Calculated properties

Formula & Space group & Method & Largest sphere-integrated spin magnetisation [μ_B] \\
\hline
VMnIr$_6$ & P$\bar{6}$m2 & DFT-r2SCAN & 3.33 \\